Crystal  Symmetry  Method  Remark  Result
ordered In0.5Al0.5As  R3m  r2SCAN + SOC  -  ratio of a-axis electrical conductivity to relaxation time at 600 K without doping 0.00014 ×10¹⁸ per Ω m s; ratio of a-axis electrical conductivity to relaxation time at 900 K without doping 0.0076 ×10¹⁸ per Ω m s; relaxation-time-normalized electrical conductivity of the undoped crystal parallel to the c axis at 600 K 0.00010 ×10¹⁸ per Ω m s; relaxation-time-normalized electrical conductivity of the undoped crystal parallel to the c axis at 900 K 0.0055 ×10¹⁸ per Ω m s
BaCaMgSb2  Cmc21  HSE06 + SOC  -  ratio of a-axis electrical conductivity to relaxation time at 300 K without doping 6.4e-06 ×10¹⁸ per Ω m s; ratio of a-axis electrical conductivity to relaxation time at 600 K without doping 0.0088 ×10¹⁸ per Ω m s; ratio of a-axis electrical conductivity to relaxation time at 900 K without doping 0.13 ×10¹⁸ per Ω m s; intrinsic b-axis conductivity per unit relaxation time (σ_b/τ) at T = 300 K 2.1e-06 ×10¹⁸ per Ω m s; intrinsic b-axis conductivity per unit relaxation time (σ_b/τ) at T = 600 K 0.0028 ×10¹⁸ per Ω m s; intrinsic b-axis conductivity per unit relaxation time (σ_b/τ) at T = 900 K 0.039 ×10¹⁸ per Ω m s
Bi6GeSe10  R-3m  r2SCAN + SOC  The undoped crystal's own electrons and holes change the coefficient by 10 μV/K or more up to 10¹⁸ per cm³ at 300 K, up to 10¹⁹ at 600 K and up to 10²⁰ at 900 K, and the second set's often at heavier doping and lower temperature too. Those values, of which some even have their sign reversed, hang on the gap, and on giving electrons and holes the same relaxation time. r2SCAN usually makes a gap too narrow. HSE06 gives these bands a gap of 0.18 eV  intrinsic electrical conductivity divided by the relaxation time at 300 K 0.099 ×10¹⁸ per Ω m s; intrinsic electrical conductivity divided by the relaxation time at 600 K 0.69 ×10¹⁸ per Ω m s; intrinsic electrical conductivity divided by the relaxation time at 900 K 1.9 ×10¹⁸ per Ω m s
CuScSeS  C2/m  r2SCAN + SOC  The undoped crystal's own electrons and holes change the coefficient by 10 μV/K or more up to 10¹⁸ per cm³ at 900 K, and the second set's often at heavier doping and lower temperature too. Those values hang on the gap, and on giving electrons and holes the same relaxation time. r2SCAN usually makes a gap too narrow. HSE06 gives these bands a gap of 1.63 eV  intrinsic electrical conductivity divided by the relaxation time at 600 K 0.00060 ×10¹⁸ per Ω m s; intrinsic electrical conductivity divided by the relaxation time at 900 K 0.026 ×10¹⁸ per Ω m s